crystal, symmetry, theory, result
Bi3InTe6, "P3m1, #156", r2SCAN+rVV10, conventional cell volume (10 atoms) 355.9 Å³; volume per atom 35.59 Å³
Mo5V, C2/m, MACE-MPA-0 (machine-learned potential), volume of the conventional unit cell 184.4 Å³; number of atoms in the cell 12
Y2Ti2O5S2, I4/mmm, r²SCAN, unit cell volume 326.5 Å³; number of formula units Z 2
Ti4AgZn, "P4/mmm, #123", r²SCAN, cell volume V 99.48 Å³; number of atoms in the cell 6
TlHgInCl6, "P312, #149", GGA-PBEsol, volume of the unit cell 269.4 Å³; number of atoms in the cell 9; volume per atom 29.93 Å³
Sc4Ni2ZnSn, I4/mcm, r²SCAN, unit cell volume 628.2 Å³; number of formula units Z 4
ScSbO3, R3m, LAK, "volume of the unit cell (hexagonal axes, Z = 3) 228.0 Å³"
ZrTiAu, I4mm, PET-OMat-S (machine-learned potential), unit cell volume 115.2 Å³; number of formula units Z 2